Compound & Symmetry & Theory & Remark & net magnetisation per formula unit [μB] \\
\hline
KRbVF$_6$ & #216 & PBE+U & another spin order may be lower & 1.00 \\
ZrCo$_3$B$_2$ & #191 & r²SCAN & - & 0.00 \\
V2PO5 & C2/c & r²SCAN & - & 5.00 \\
ZrAuTl & #194 & r²SCAN & - & 0.00 \\
Ca$_2$Pt$_9$B$_6$ & #166 & r²SCAN & - & 0.00 \\
rhombohedral chromium tribromide & - & HSE06 & - & 3.0 \\
CrPd12Zn3 & P4/mmm & r²SCAN & - & 0.00 \\
C$_{14}$H$_6$Ag$_2$N$_2$NiO$_{10}$ & #2 & r2SCAN+rVV10 & - & 0.00 \\
K27NaLi4Si32 & R3 & r2SCAN+rVV10 & - & 0.00 \\
Fe$_3$NiN & #63 & r²SCAN & - & 8.97 \\
TiFeCo2 & Fm-3m & r²SCAN & - & 5.7 \\
NiGaO$_3$ & #194 & GGA-PBEsol & another spin order may be lower & 1.0 \\
HfZrVTe$_2$Se$_4$ & #1 & HSE06+D3(BJ) & another spin order may be lower & 1.32 \\
GdTaC2 & R-3m & r²SCAN & the magnetic order is undecided & 0.00 \\
ScHfPS$_2$ & #156 & r²SCAN & - & 0.00 \\
Ag2F9 & P2/m & GGA-PBE & - & 0.00 \\
half-Heusler MgNiSb & #216 & r²SCAN & - & 0.00 \\
Co2Ni3Cu & P4/mmm & LDA & - & 4.99 \\
EuBi$_2$Al$_2$O$_7$ & #155 & PBE+U & another spin order may be lower & 7.00 \\
RbCaV$_3$O$_9$ & #188 & r²SCAN & - & 0.00 \\
Co$_2$NiIn$_3$ & #164 & GGA-PBE & another spin order may be lower & 1.77 \\
Sc$_2$Co$_3$Si & #194 & r²SCAN & - & 0.00 \\
La$_2$PtZn & #225 & r²SCAN & - & 0.00 \\
InZrTe$_2$ & #166 & r2SCAN+rVV10 & - & 0.00 \\